Q: What does r2SCAN+rVV10 give for Cd5O4(OH)2 in P-3m1?
A: The distance to the next valence band is 0.00 eV.

Q: What does r²SCAN give for RhSBr in F-43m?
A: The distance to the next valence band is 0.00 eV.

Task: estimate the r²SCAN result for KB3N2H12 in Cmcm.
Answer: distance to the next valence band 0.00 eV

Task: estimate the r2SCAN+rVV10 result for H6Si2O in P2_12_12_1.
Answer: distance to the next valence band 0.00 eV

Q: What does r2SCAN+rVV10 give for NaLi2VSe4 in I-42m?
A: The distance to the next valence band is 0.22 eV.

Task: estimate the r²SCAN result for cadmium germanium nitride in I-42d.
Answer: distance to the next valence band 0.22 eV

Task: estimate the r²SCAN result for Tl2BaTiF8 in P2/m.
Answer: distance to the next valence band 0.64 eV

Q: What does r²SCAN give for SrZrGeO5 in C2/c?
A: The distance to the next valence band is 0.09 eV.

Task: estimate the r²SCAN result for PmDyV2O8 in I-4m2.
Answer: distance to the next valence band 0.02 eV

Q: What does r²SCAN give for K6Mg2O5 in C2/m?
A: The distance to the next valence band is 0.02 eV.

Q: What does r²SCAN give for LaSc(AsO4)2 in P-3m1?
A: The distance to the next valence band is 0.04 eV.

Task: estimate the r²SCAN result for CdH2Se2O8 in P2_1/c.
Answer: distance to the next valence band 0.00 eV

Q: What does r²SCAN give for HgAsP in P1?
A: The distance to the next valence band is 0.42 eV.

Q: What does r2SCAN+rVV10 give for C8H17N5O2 in P-1?
A: The distance to the next valence band is 0.06 eV.

Q: What does r2SCAN+rVV10 give for Cs2MgCd2Se4 in C2/m?
A: The distance to the next valence band is 0.01 eV.

Task: estimate the r2SCAN+rVV10 result for C16H20INO2 in P-1.
Answer: distance to the next valence band 0.31 eV

Task: estimate the r2SCAN+rVV10 result for selenium disulphide in C2.
Answer: distance to the next valence band 0.95 eV

Task: estimate the r²SCAN result for SrMg2Al2N4 in Cm.
Answer: distance to the next valence band 0.30 eV

Q: What does r2SCAN+rVV10 give for PdN2O2 in R-3m?
A: The distance to the next valence band is 1.03 eV.

Task: estimate the r2SCAN+rVV10 result for Ba2HBr2F in P-4m2.
Answer: distance to the next valence band 0.98 eV

Task: estimate the r²SCAN result for MgB2S4O16 in C2/c.
Answer: distance to the next valence band 0.00 eV

Q: What does r2SCAN+rVV10 give for TaOBr2Cl in C2/m?
A: The distance to the next valence band is 0.08 eV.

Task: estimate the r²SCAN result for SrZn2WN4 in I-42m.
Answer: distance to the next valence band 0.12 eV

Q: What does r²SCAN give for CsSc5S8 in C2/m?
A: The distance to the next valence band is 0.00 eV.